Computed values

Tl₂MgSiSe₄ in C2/c was studied in r2SCAN+rVV10, where its net magnetic moment μ equals 0.00 μB/atom.
Within DFT (PBEsol), TaTc in Pm-3m is found to have an ω_log of 21.2 meV, a λ⟨ω²⟩ of 74 meV² and a superconducting thermodynamic critical field Bc at T = 0 K of 0 mT.
liberite (lithium beryllium silicate) was studied in r2SCAN, static, by perturbation theory, where its static Kurtz–Perry effective NLO coefficient dKP equals 0.23 pm/V and its maximum static SHG coefficient for parallel polarizations equals 0.54 pm/V.
Within r2SCAN meta-GGA, the H interstitial in Li-Rh-Pd-Ga compound Li₁₁Rh₇Pd₄Ga₂₂ in C2/m is found to have a binding energy Eb of one inserted H atom of -0.69 eV, a volume change on inserting one H atom of 6.6 Å^3 and a net cell magnetic moment change ΔM for one added H atom of 0.00 μ_B.
O3-NaScO₂ was studied in DFT-LDA, where its electron effective mass m* equals 1.04 mₑ.
Within DFT (PBE), EuAgAs (europium silver arsenide) in P6₃/mmc is found to have a heat of formation of -0.80 eV atom⁻¹.
Within HSE06 hybrid DFT, Li3MgCd2As3 in I-4m2 is found to have a calculated direct band gap of 1.30 eV.
Within r2SCAN meta-GGA, Na₂PdSe₂ (sodium palladium selenide) in Cmc2₁ is found to have a volume of 22.5 Å³ per atom.
Sr₅CaN₂Bi₂ in I4/mmm was studied in DFT (PBEsol), where its modulus of rigidity (Hill average) equals 40.89 GPa, its VRH Young's modulus equals 96.05 GPa, its highest phonon frequency at q = 0 for the cell used in the calculation equals 382.3 cm⁻¹, its enthalpy of mixing ΔH_mix from the Pm-3m end members Ca₃NBi and Sr₃NBi equals 7.539 meV per atom, its polycrystalline Poisson's ratio ν (Hill average) equals 0.174 and its longitudinal sound speed in the polycrystalline material equals 4.267 km/s.
AgMo in P4/nmm was studied in PET-OMat-S (machine-learned potential), where its wavenumber of the lowest-lying optical phonon at the Brillouin zone centre (negative if imaginary) equals -115.8 cm⁻¹.
Within DFT-LDA, MgZn2Te3 in P3m1 is found to have a reciprocal of the direction-averaged inverse hole effective mass of 0.227 mₑ.
Within DFT (PBE), a (001)-oriented surface of yttrium niobate in P2/c (10.6 Å film) is found to have an E_vac − E_VBM of 7.20 eV.